Simulation summary

With r²SCAN+U, we obtain for lithium nickel platinum oxide (LiNiPtO4) (No. 74) an energy above hull (E_hull) of 0.0 meV/atom, a D_calc of 7.30 g cm⁻³ and a ΔHf (incl. SOC) of -1.247 eV/atom.

With r²SCAN+rVV10, we obtain for barium phosphide (Ba3P2) (No. 164) an energy above hull (E_hull) of 26 meV/atom, a cohesive energy of the solid of 3.99 eV/atom and a D_calc of 4.47 g cm⁻³.

With DFT-r2SCAN, we obtain for rhombohedral Ca3SiO5 (No. 160) an energy above hull (E_hull) of 60 meV/atom, a cohesive energy of the solid of 6.03 eV/atom and a D_calc of 3.13 g cm⁻³. Experimentally, it has a density of 3.02 g/cm³ (hatrurite).

Calculations on HfSi2O6 (No. 15) with DFT-r2SCAN yield an energy above hull (E_hull) of 50 meV/atom, a cohesive energy of the solid of 6.90 eV/atom, a D_calc of 4.82 g cm⁻³ and a ΔHf (incl. SOC) of -3.256 eV/atom.